Simulation summary

[r2SCAN] NiCa6LiGe2O12 [R32]: cell volume (hexagonal axes) = 759.7 Å³, number of atoms in the cell = 66
[PBEsol] Ta3ZrC4 [C2/m]: conventional cell volume = 181.5 Å³, number of formula units Z = 2
[HSE06] Zn4HgS2Te3 [Cm]: unit cell volume = 524.3 Å³, number of formula units Z = 2, volume per atom = 26.22 Å³
[r2SCAN] NiCo [Pm-3m]: volume of the unit cell (2 atoms) = 21.98 Å³
[AM05] HfZrBa2O6 [P4/mmm]: unit cell volume = 144.8 Å³, number of atoms in the cell = 10, volume per atom = 14.48 Å³
[PBEsol] W5Nb3 [Im-3m]: unit cell volume (Z = 2) = 260.3 Å³
[MACE-MPA-0 (machine-learned potential)] TaNi2Si2 [I4/mmm]: volume of the conventional unit cell = 127.4 Å³, number of atoms in the cell = 10
[r2SCAN] In2Ag2SeS3 [C2]: volume of the unit cell = 406.6 Å³, number of atoms in the cell = 16